## ZnAl2GeSb4 [I-4]
r²SCAN+rVV10 results
formation energy: -0.12 eV/atom

## TiPtAu7 [Imm2]
r2SCAN results
formation energy: -0.14 eV/atom

## Nb2O5 [P21/m]
r²SCAN+rVV10 results
formation energy: -2.86 eV/atom
observed: Nb2O5 (phase not stated): formation enthalpy -463.2 kcal/mol (298 K)

## Al2RhBr8 [C2/m]
r²SCAN+rVV10 results
formation energy: -0.99 eV/atom

## TaVC [P3m1]
r2SCAN results
formation energy: -0.58 eV/atom

## YScPtPd [F-43m]
r2SCAN results
formation energy: -1.10 eV/atom

## Mo5Si2N4Te6S2 [P3]
HSE06 results
formation energy: -0.64 eV/atom

## HfZrCu [P4/nmm]
vdW-DF2 results
formation energy: -0.18 eV/atom

## W5RuN6 [P-6m2]
r2SCAN results
formation energy: -0.07 eV/atom

## ordered ScSe0.2S0.8 [R-3m]
r2SCAN results
formation energy: -2.05 eV/atom

## Ca2TeF2 [I4/mmm]
r2SCAN results
formation energy: -3.27 eV/atom

## Fe5Al4 [I4/mmm]
r2SCAN results
formation energy: -0.17 eV/atom